Simulation summary

compound, space group, theory, remark, formation energy [eV per atom]
Sr₂CrO₄, #14, r2SCAN+U, -, -2.80
Hf₅C₄N, #166, OFR2, doubtful: it includes the strain energy of another functional's geometry, -1.35